Calculated properties

Q: What does r2SCAN+rVV10 give for Ti3Sn7O20 (space group Cmmm)?
A: The total magnetic moment per atom is 0.00 μB per atom.

Task: estimate the r2SCAN+rVV10 result for Tl2Te (space group P-3m1).
Answer: total magnetic moment per atom 0.00 μB per atom

Q: What does r2SCAN+rVV10 give for K3NpCl7 (space group Cm)?
A: The total magnetic moment per atom is 0.27 μB per atom.

Task: estimate the r2SCAN+U result for Mn2FeMoO6 (space group P1).
Answer: total magnetic moment per atom 0.40 μB per atom

Q: What does r2SCAN+U+rVV10 give for MnBr2 (space group R-3m)?
A: The total magnetic moment per atom is 0.00 μB per atom.

Task: estimate the r2SCAN+rVV10 result for PtSi2P4 (space group P3).
Answer: total magnetic moment per atom 0.00 μB per atom

Q: What does r²SCAN give for La2NiRh3Ga4 (space group P-4m2)?
A: The total magnetic moment per atom is 0.02 μB per atom.

Q: What does LDA give for Mn6PtAl (space group Pm-3)?
A: The total magnetic moment per atom is 2.01 μB per atom.

Q: What does vdW-DF2 give for BaMnO3 (space group P63mc) (remark: in its own antiferromagnetic order)?
A: The total magnetic moment per atom is 0.00 μB per atom.

Q: What does r²SCAN give for Sc2Pt4GaGe (space group Amm2)?
A: The total magnetic moment per atom is 0.00 μB per atom.

Task: estimate the PBEsol result for TaCr2C2P (space group P63/mmc).
Answer: total magnetic moment per atom 0.00 μB per atom

Q: What does HSE06 give for MnIn (space group Pm-3m) (remark: not the ground state)?
A: The total magnetic moment per atom is 2.18 μB per atom.

Q: What does r²SCAN give for Zr3Bi (space group P4/mmm)?
A: The total magnetic moment per atom is 0.00 μB per atom.

Task: estimate the r²SCAN result for TiNbIn2 (space group P4/mmm).
Answer: total magnetic moment per atom 0.00 μB per atom

Task: estimate the PBEsol result for FeSe (space group P6_3/mmc).
Answer: total magnetic moment per atom 0.93 μB per atom

Task: estimate the PBEsol result for WIr2Co (space group Ama2).
Answer: total magnetic moment per atom 0.05 μB per atom

Task: estimate the r²SCAN result for Mg3IrO5 (space group Pmn2_1).
Answer: total magnetic moment per atom 0.00 μB per atom

Task: estimate the optB88-vdW result for Mo3Pt12Al (space group P4/mmm).
Answer: total magnetic moment per atom 0.27 μB per atom

Task: estimate the N12 result for Cd2CoHgTe4 (space group Pmm2).
Answer: total magnetic moment per atom 0.00 μB per atom

Q: What does r²SCAN give for Co5Ir (space group P4/mmm)?
A: The total magnetic moment per atom is 1.67 μB per atom.

Task: estimate the r2SCAN+rVV10 result for Rb5Li8Mg6H8F17 (space group Amm2).
Answer: total magnetic moment per atom 0.00 μB per atom

Q: What does r²SCAN give for Co3Au (space group P3)?
A: The total magnetic moment per atom is 1.38 μB per atom.

Task: estimate the r²SCAN result for ScZr5Ni6 (space group Immm).
Answer: total magnetic moment per atom 0.00 μB per atom

Task: estimate the HSE12s result for RbFeSe2 (space group C2/c) (ε_biax = -0.8% in the (010) plane).
Answer: total magnetic moment per atom 0.00 μB per atom